DFT results

orthorhombic AgCuF₃ (space group Imma) by r²SCAN → energy above the hull (EAH) 24 meV atom⁻¹, energy of cohesion 3.43 eV atom⁻¹, density of states at the Fermi energy 0.21 per eV per atom, unenhanced Sommerfeld coefficient γ 2.50 mJ/(mol K²), theoretical density 6.25 g cm⁻³
D019 TiCo₃ by r²SCAN → energy above the hull (EAH) 97 meV atom⁻¹, energy of cohesion 4.82 eV atom⁻¹, density of states at the Fermi energy 1.06 per eV per atom, unenhanced Sommerfeld coefficient γ 10.00 mJ/(mol K²), theoretical density 8.01 g cm⁻³
orthorhombic ordered CoSb₀.₅As₀.₅ (space group Pmma) by r²SCAN → energy above the hull (EAH) 126 meV atom⁻¹, energy of cohesion 3.75 eV atom⁻¹, density of states at the Fermi energy 0.47 per eV per atom, unenhanced Sommerfeld coefficient γ 2.24 mJ/(mol K²), theoretical density 8.51 g cm⁻³, energy of formation including the spin-orbit interaction -0.032 eV atom⁻¹
MgNiPdIn (space group F-43m) by r²SCAN → energy above the hull (EAH) 53 meV atom⁻¹, energy of cohesion 3.63 eV atom⁻¹, density of states at the Fermi energy 0.47 per eV per atom, unenhanced Sommerfeld coefficient γ 4.40 mJ/(mol K²), theoretical density 8.12 g cm⁻³
monoclinic Y₈RuIn₂ (space group C2/m) by r²SCAN → energy above the hull (EAH) 61 meV atom⁻¹, energy of cohesion 4.34 eV atom⁻¹, density of states at the Fermi energy 0.71 per eV per atom, unenhanced Sommerfeld coefficient γ 18.4 mJ/(mol K²), theoretical density 5.59 g cm⁻³
monoclinic LaCuH₄ (space group P2₁/m) by r²SCAN → energy above the hull (EAH) 11 meV atom⁻¹, energy of cohesion 3.31 eV atom⁻¹, density of states at the Fermi energy 0.04 per eV per atom, unenhanced Sommerfeld coefficient γ 0.66 mJ/(mol K²), theoretical density 5.71 g cm⁻³
orthorhombic Ca₂AuZn₃ (space group Fmmm) by r²SCAN → energy above the hull (EAH) 31 meV atom⁻¹, energy of cohesion 2.46 eV atom⁻¹, density of states at the Fermi energy 0.46 per eV per atom, unenhanced Sommerfeld coefficient γ 6.48 mJ/(mol K²), theoretical density 6.03 g cm⁻³, energy of formation including the spin-orbit interaction -0.466 eV atom⁻¹
orthorhombic CuAu₁₄In (space group Amm2) by r²SCAN → energy above the hull (EAH) 17 meV atom⁻¹, energy of cohesion 3.42 eV atom⁻¹, density of states at the Fermi energy 0.31 per eV per atom, unenhanced Sommerfeld coefficient γ 11.5 mJ/(mol K²), theoretical density 17.49 g cm⁻³, energy of formation including the spin-orbit interaction -0.028 eV atom⁻¹
MgCrPd14 (space group P4/mmm) by r²SCAN → energy above the hull (EAH) 11 meV atom⁻¹, energy of cohesion 4.08 eV atom⁻¹, density of states at the Fermi energy 1.30 per eV per atom, unenhanced Sommerfeld coefficient γ 49.1 mJ/(mol K²), theoretical density 10.9 g cm⁻³
tetragonal YMnRhSi₂ (space group I4̄m2) by r²SCAN → energy above the hull (EAH) 0.0 meV atom⁻¹, energy of cohesion 5.36 eV atom⁻¹, density of states at the Fermi energy 0.34 per eV per atom, unenhanced Sommerfeld coefficient γ 4.00 mJ/(mol K²), theoretical density 6.14 g cm⁻³
L21 Pd₂MnIn by r²SCAN → energy above the hull (EAH) 0.0 meV atom⁻¹, energy of cohesion 4.02 eV atom⁻¹, density of states at the Fermi energy 0.41 per eV per atom, unenhanced Sommerfeld coefficient γ 3.84 mJ/(mol K²), theoretical density 9.80 g cm⁻³
tetragonal CaVNiAs₂ (space group I4̄m2) by r²SCAN → energy above the hull (EAH) 27 meV atom⁻¹, energy of cohesion 4.22 eV atom⁻¹, density of states at the Fermi energy 0.35 per eV per atom, unenhanced Sommerfeld coefficient γ 4.10 mJ/(mol K²), theoretical density 5.41 g cm⁻³
tetragonal TaRh₈ (space group I4/mmm) by r²SCAN → energy above the hull (EAH) 22 meV atom⁻¹, energy of cohesion 5.99 eV atom⁻¹, density of states at the Fermi energy 0.96 per eV per atom, unenhanced Sommerfeld coefficient γ 20.34 mJ/(mol K²), theoretical density 13.14 g cm⁻³, energy of formation including the spin-orbit interaction -0.268 eV atom⁻¹
orthorhombic Ni₂IrZn (space group Cmmm) by r²SCAN → energy above the hull (EAH) 9 meV atom⁻¹, energy of cohesion 4.60 eV atom⁻¹, density of states at the Fermi energy 0.77 per eV per atom, unenhanced Sommerfeld coefficient γ 7.28 mJ/(mol K²), theoretical density 12.89 g cm⁻³, energy of formation including the spin-orbit interaction -0.139 eV atom⁻¹
PtRhS4 (space group C2/m) by r2SCAN+rVV10 → energy above the hull (EAH) 59 meV atom⁻¹, energy of cohesion 4.50 eV atom⁻¹, density of states at the Fermi energy 0.27 per eV per atom, unenhanced Sommerfeld coefficient γ 3.78 mJ/(mol K²), theoretical density 6.85 g cm⁻³, energy of formation including the spin-orbit interaction -0.459 eV atom⁻¹
tetragonal Pd₅BiSe₂ (space group I4/mmm) by r2SCAN+rVV10 → energy above the hull (EAH) 49 meV atom⁻¹, energy of cohesion 4.04 eV atom⁻¹, density of states at the Fermi energy 0.48 per eV per atom, unenhanced Sommerfeld coefficient γ 8.96 mJ/(mol K²), theoretical density 9.88 g cm⁻³, energy of formation including the spin-orbit interaction -0.240 eV atom⁻¹
YScTe2 (space group Imm2) by r2SCAN+rVV10 → energy above the hull (EAH) 52 meV atom⁻¹, energy of cohesion 4.81 eV atom⁻¹, density of states at the Fermi energy 0.33 per eV per atom, unenhanced Sommerfeld coefficient γ 3.12 mJ/(mol K²), theoretical density 5.92 g cm⁻³, energy of formation including the spin-orbit interaction -1.410 eV atom⁻¹
HfTi3Rh6 (space group P21/m) by r²SCAN → energy above the hull (EAH) 29 meV atom⁻¹, energy of cohesion 6.16 eV atom⁻¹, density of states at the Fermi energy 0.56 per eV per atom, unenhanced Sommerfeld coefficient γ 13.2 mJ/(mol K²), theoretical density 10.45 g cm⁻³, energy of formation including the spin-orbit interaction -0.848 eV atom⁻¹
Sr2Pd4Sb3P (space group P-4m2) by r²SCAN → energy above the hull (EAH) 48 meV atom⁻¹, energy of cohesion 3.90 eV atom⁻¹, density of states at the Fermi energy 0.45 per eV per atom, unenhanced Sommerfeld coefficient γ 10.5 mJ/(mol K²), theoretical density 7.44 g cm⁻³, energy of formation including the spin-orbit interaction -0.797 eV atom⁻¹
La2Ir3AuGe4 (space group P-4m2) by r²SCAN → energy above the hull (EAH) 64 meV atom⁻¹, energy of cohesion 5.59 eV atom⁻¹, density of states at the Fermi energy 0.48 per eV per atom, unenhanced Sommerfeld coefficient γ 11.4 mJ/(mol K²), theoretical density 11.55 g cm⁻³, energy of formation including the spin-orbit interaction -0.770 eV atom⁻¹
hexagonal ZrCuIn (space group P6̄2m) by r²SCAN → energy above the hull (EAH) 17 meV atom⁻¹, energy of cohesion 4.31 eV atom⁻¹, density of states at the Fermi energy 0.37 per eV per atom, unenhanced Sommerfeld coefficient γ 2.61 mJ/(mol K²), theoretical density 8.10 g cm⁻³
monoclinic MgAu₂Sn (space group Pm) by r²SCAN → energy above the hull (EAH) 73 meV atom⁻¹, energy of cohesion 3.28 eV atom⁻¹, density of states at the Fermi energy 0.34 per eV per atom, unenhanced Sommerfeld coefficient γ 3.20 mJ/(mol K²), theoretical density 11.04 g cm⁻³, energy of formation including the spin-orbit interaction -0.328 eV atom⁻¹
rhombohedral Rb₄NaF₆ (space group R3̄c) by r²SCAN → energy above the hull (EAH) 46 meV atom⁻¹, energy of cohesion 3.46 eV atom⁻¹, density of states at the Fermi energy 1.03 per eV per atom, unenhanced Sommerfeld coefficient γ 26.6 mJ/(mol K²), theoretical density 3.71 g cm⁻³
GdPtGe2 (space group Immm) by r²SCAN → energy above the hull (EAH) 0.0 meV atom⁻¹, energy of cohesion 5.29 eV atom⁻¹, density of states at the Fermi energy 0.27 per eV per atom, unenhanced Sommerfeld coefficient γ 2.56 mJ/(mol K²), theoretical density 10.57 g cm⁻³, energy of formation including the spin-orbit interaction -0.918 eV atom⁻¹